Simulation summary

Formula & Space group & Method & Mean density of states in a window of roughly ±0.2 eV centred on E$_F$ [states/eV per atom] \\
\hline
tetragonal TaMo$_4$ & I4/mmm & mBEEF & 0.439 \\